Calculations on Mg4SiS6(201) surface (Cc) with r2SCAN meta-GGA yield a surface energy per unit area of 0.5 J/m2.
With optPBE-vdW, we obtain for K2CaSn2S4(010) surface (C2/m) (8.1 Å film) (remark: doubtful: it includes the strain energy of another functional's geometry) a surface energy per unit area of 0.5 J/m2.
With r2SCAN meta-GGA, we obtain for the (311) surface of Sc2TiRh5B2 (P4/mbm) (ending in half a plane of Rh over ScRhB) a surface energy per unit area of 2.2 J/m2.
With r2SCAN meta-GGA, we obtain for In2BP3O12(10-11) surface (P63/m) (outermost layer half a layer of O, subsurface P) a surface energy per unit area of 1.1 J/m2.